First-principles data

## ZrNbMoRu (F-43m)
optB88-vdW results
near-Fermi-level density of states (DOS, window half-width ≈ 0.2 eV): 0.814 states/eV per atom
average band velocity magnitude at E_F: 4.111 10⁵ m/s

## Hf2Mn (I4/mmm)
HSE06 hybrid DFT results
near-Fermi-level density of states (DOS, window half-width ≈ 0.2 eV): 0.878 states/eV per atom
average band velocity magnitude at E_F: 3.221 10⁵ m/s
Voigt–Reuss–Hill shear modulus: 73.13 GPa
Young's modulus E in the Hill approximation: 184.6 GPa
elastic tensor component C11: 277.6 GPa
elastic tensor component C12: 59.48 GPa

## tetragonal PtSiP2 (P-4m2), lattice parameters set to NiSiP2 values
DFT (PBEsol) results
near-Fermi-level density of states (DOS, window half-width ≈ 0.2 eV): 0.272 states/eV per atom
average band velocity magnitude at E_F: 6.160 10⁵ m/s
polarization-averaged intraband plasma energy: 4.346 eV
intraband plasma frequency ω_p (E ∥ ab): 4.662 eV
Drude plasma energy ħω_p along the c axis: 3.631 eV
ρ × λ (directional average): 18.27 10⁻¹⁶ Ω m²

## Nb5MnPt4 (P4/mmm)
BEEF-vdW results
remark: doubtful
near-Fermi-level density of states (DOS, window half-width ≈ 0.2 eV): 0.935 states/eV per atom

## triclinic Al8GaSi (P1)
GAM results
near-Fermi-level density of states (DOS, window half-width ≈ 0.2 eV): 0.371 states/eV per atom

## tetragonal SmIn2O4Cl (P4/mmm), lattice parameters set to SmBi2O4Cl values
DFT (PBEsol) results
near-Fermi-level density of states (DOS, window half-width ≈ 0.2 eV): 0.603 states/eV per atom
spin polarization near the Fermi level: 92.22 %
largest local spin magnetic moment μ_spin: 4.918 Bohr magnetons

## tetragonal BaSrNi2Si2 (P4mm), lattice parameters set to BaCaNi2Si2 values
vdW-DF3-opt2 results
near-Fermi-level density of states (DOS, window half-width ≈ 0.2 eV): 0.754 states/eV per atom

## tetragonal PtHg2Zn3 (P4/mmm)
SG4 results
near-Fermi-level density of states (DOS, window half-width ≈ 0.2 eV): 0.283 states/eV per atom

## Y2Ni4In3 (P-3m1)
HSE12 results
near-Fermi-level density of states (DOS, window half-width ≈ 0.2 eV): 0.297 states/eV per atom

## monoclinic Co2MnNi6 (C2/m)
r2SCAN meta-GGA results
near-Fermi-level density of states (DOS, window half-width ≈ 0.2 eV): 0.847 states/eV per atom
spin polarization near the Fermi level: -68.10 %
largest local spin magnetic moment μ_spin: 3.512 Bohr magnetons

## orthorhombic CoVO3 (Cmcm)
PBEsol+SOC results
near-Fermi-level density of states (DOS, window half-width ≈ 0.2 eV): 1.010 states/eV per atom
largest local spin magnetic moment μ_spin: 2.341 Bohr magnetons
magnitude of the largest atomic orbital magnetic moment: 0.184 Bohr magnetons

## cubic SrAg5 (F-43m)
HSE06 hybrid DFT results
near-Fermi-level density of states (DOS, window half-width ≈ 0.2 eV): 0.404 states/eV per atom

## Ag2Ge3 (P63/mmc)
DFT-LDA results
near-Fermi-level density of states (DOS, window half-width ≈ 0.2 eV): 0.440 states/eV per atom

## rhombohedral CuGeSbTe (R3m), shear strain of +1.2% between the [0001] and [11-20] directions
HISS results
near-Fermi-level density of states (DOS, window half-width ≈ 0.2 eV): 0.061 states/eV per atom
E_strained − E_unstrained: 0.328 meV/atom
tangential stress: 0.326 GPa

## orthorhombic Ba3Ge2Si2 (Immm), (001) in-plane biaxial strain of +2.25%
DFT (PBEsol) results
near-Fermi-level density of states (DOS, window half-width ≈ 0.2 eV): 0.606 states/eV per atom
E_strained − E_unstrained: 7.088 meV/atom
average in-plane stress (tensile positive): 1.801 GPa

## tetragonal CaRhNiGe2 (I-4m2), lattice parameters set to CaRhNiSi2 values
SOGGA results
near-Fermi-level density of states (DOS, window half-width ≈ 0.2 eV): 0.566 states/eV per atom

## trigonal Ag4CuIn (P3m1)
LDA (VWN) results
near-Fermi-level density of states (DOS, window half-width ≈ 0.2 eV): 0.269 states/eV per atom

## TiIrSi (P-62m)
optB88-vdW results
near-Fermi-level density of states (DOS, window half-width ≈ 0.2 eV): 0.744 states/eV per atom

## trigonal Pt2ZnIn2 (P-3m1), at a pressure of 8 GPa
r2SCAN+SOC results
near-Fermi-level density of states (DOS, window half-width ≈ 0.2 eV): 0.271 states/eV per atom

## tetragonal LaHgSbO (P4/nmm)
r2SCAN meta-GGA results
near-Fermi-level density of states (DOS, window half-width ≈ 0.2 eV): 0.060 states/eV per atom

## monoclinic PdPtB (P2/m), (001) in-plane biaxial strain of +0.75%
BLYP results
near-Fermi-level density of states (DOS, window half-width ≈ 0.2 eV): 0.273 states/eV per atom

## tetragonal TiRuCuSn (I-4m2), lattice parameters set to TiRuIrSn values
HSE06 hybrid DFT results
near-Fermi-level density of states (DOS, window half-width ≈ 0.2 eV): 0.709 states/eV per atom
average band velocity magnitude at E_F: 2.432 10⁵ m/s

## ZrPd5Ga (P4/mmm), +1% uniaxial strain along [001]
DFT (PBEsol) results
near-Fermi-level density of states (DOS, window half-width ≈ 0.2 eV): 0.180 states/eV per atom
E_strained − E_unstrained: 0.602 meV/atom
uniaxial stress (tension positive): 1.155 GPa

## tetragonal Mg5La4Y (101) (P4/mmm), 11.4 Å thin film
DFT (PBEsol) results
near-Fermi-level density of states (DOS, window half-width ≈ 0.2 eV): 1.167 states/eV per atom

## orthorhombic YNi2Zn (Pmma)
r2SCAN meta-GGA results
near-Fermi-level density of states (DOS, window half-width ≈ 0.2 eV): 0.673 states/eV per atom

## cubic VMn2Co (110) (Fm-3m), 6.0 Å thin film
DFT (PBEsol) results
remark: doubtful
near-Fermi-level density of states (DOS, window half-width ≈ 0.2 eV): 1.167 states/eV per atom
spin polarization near the Fermi level: -7.53 %
largest local spin magnetic moment μ_spin: 2.596 Bohr magnetons

## cubic TaW2 (Fd-3m)
WC results
near-Fermi-level density of states (DOS, window half-width ≈ 0.2 eV): 0.940 states/eV per atom

## orthorhombic Ti5C4N (Immm)
revTPSS results
near-Fermi-level density of states (DOS, window half-width ≈ 0.2 eV): 0.200 states/eV per atom

## tetragonal Fe2AlGe (P4/mmm)
DFT (PBEsol) results
near-Fermi-level density of states (DOS, window half-width ≈ 0.2 eV): 0.862 states/eV per atom
average band velocity magnitude at E_F: 2.955 10⁵ m/s
spin polarization near the Fermi level: -13.86 %
largest local spin magnetic moment μ_spin: 0.096 Bohr magnetons
Voigt–Reuss–Hill shear modulus: 116.4 GPa
Young's modulus E in the Hill approximation: 295.3 GPa

## cubic Mg2Pt6C (Fm-3m), lattice parameters set to Mg2Rh6C values
SCAN results
near-Fermi-level density of states (DOS, window half-width ≈ 0.2 eV): 0.117 states/eV per atom

## trigonal AlGeSb (P-3m1)
vdW-DF2 results
near-Fermi-level density of states (DOS, window half-width ≈ 0.2 eV): 0.116 states/eV per atom

## Ni2AuGa (Cmmm)
HSE06 hybrid DFT results
near-Fermi-level density of states (DOS, window half-width ≈ 0.2 eV): 0.346 states/eV per atom
average band velocity magnitude at E_F: 6.314 10⁵ m/s
Voigt–Reuss–Hill shear modulus: 53.63 GPa
Young's modulus E in the Hill approximation: 145.8 GPa
Hill-averaged Poisson ratio: 0.359
longitudinal wave velocity of the polycrystalline aggregate: 4.482 km s⁻¹